Simulation summary

Sc6AgTe2 (space group P-62m) | r2SCAN | Drude plasma energy ħΩ_p 2.38 eV | Fermi velocity vF (rms) 2.34 ×10⁵ m/s | product of electrical resistivity ρ and carrier mean free path λ 23.0 ×10⁻¹⁶ Ω m² | min. plasma freq. 1.25 eV | ωp,max 3.72 eV | figure of merit ρλ along the optimal transport axis 10.0 ×10⁻¹⁶ Ω m²
LaRh₂Si₂N (space group I4/mmm) | r2SCAN | elastic shear modulus 80.7 GPa | Young's modulus of elasticity 210 GPa | Poisson's ratio (μ) 0.30 | density 7.24 g/cm3 | bulk modulus B 177 GPa | elastic anisotropy (universal index) 0.37
D03 triiron aluminide, Fe 2p core level, reference: LaFePO, in space group 129 | r2SCAN | XPS binding energy referenced to EF 707.06 eV | core-level shift 0.26 eV | initial-state component of the XPS chemical shift 0.25 eV | relaxation contribution to the binding energy shift 0.01 eV
AgCu2SbSe4 (space group I-42m) | r2SCAN+SOC | D(E) averaged from about 0.4 eV below to about 0.4 eV above EF 0.223 states/eV per atom